Crystal  Symmetry  System  Theory  Remark  Result
C8H4Cl2S8  C2/m  -  r2SCAN+rVV10  -  interband ε2 (0.5 eV) 11; interband ε2 (0.75 eV) 5.5; interband ε2 (1 eV) 6.3; interband ε2 (1.25 eV) 2.6; interband ε2 (1.5 eV) 1.3; interband ε2 (2 eV) 0.68
rock-salt BaS  -  Ba-site K (KBa)  r2SCAN+rVV10 with HSE06 band edges  further charges may be stable  transition level above valence band (0/-1) 0.48 eV; transition level below conduction band (0/-1) 2.64 eV
Ge1 La3 S2  P-3m1  (11-20) surface, 6.4 Å thick  HSE06  -  work function 3.0 eV
Ag2 F6 Ni1  P4_2/mnm  -  r2SCAN+U  -  site moments (Ag) 0.55 μB; site moments (Ni) -1.64 μB
Mg1 Sn5  P-62m  -  HSE06  doubtful  density of states within about 0.4 eV of the Fermi level 0.435 states/eV per atom
Fe1 La2 N1 Pt1  P4/mmm  -  r²SCAN  -  resistivity times mean free path along worst axis 24.0 ×10⁻¹⁶ Ω m²
BaP2O4H4  Ccce  neutral Ba vacancy, 44-atom cell, from the pure elements  HSE06+D3(BJ)  doubtful: it includes the strain energy of another functional's geometry  formation energy 13.2 eV
Ba1 Ca2 Sb2  P-3m1  -  HSE06  -  calculated band gap 1.8 eV